Calculated properties

When BaCaPd10 in Pmmm is calculated with r²SCAN, the spectral extent of optical hyperbolicity is 0.00 eV and the mean ε2 over 800–2500 nm (interband only, no Drude term) is 37.

We ran r²SCAN on NiCuZn in I4mm and found that its spectral extent of optical hyperbolicity is 0.00 eV and its mean ε2 over 800–2500 nm (interband only, no Drude term) is 31.

We ran r²SCAN on Ca4PdAu in C2/c and found that its spectral extent of optical hyperbolicity is 0.00 eV and its mean ε2 over 800–2500 nm (interband only, no Drude term) is 36.

We ran r²SCAN on Sr6CaMg5 in Cmmm and found that its spectral extent of optical hyperbolicity is 0.00 eV and its mean ε2 over 800–2500 nm (interband only, no Drude term) is 25.